Simulation summary

Crystal; Space group; Functional; Wavelength at the reflectance minimum [nm]; Reflectance at the dip minimum [%]
Ba₂NiCuSb₂; P6̄m2, hexagonal; r2SCAN+rVV10; 480; 24
Ir₂NbSi; Cmcm, orthorhombic; r²SCAN; 430; 53
Zr2MoCu; Fm-3m; r²SCAN; 450; 47
LaMg₂GeN; Cmcm, orthorhombic; r²SCAN; 420; 39